First-principles data

Within r2SCAN, Zr2SbS [R3m] is found to have a first-neighbor distance r(Zr–S) of 2.57 Å and a first-neighbor distance r(Zr–Sb) of 2.95 Å.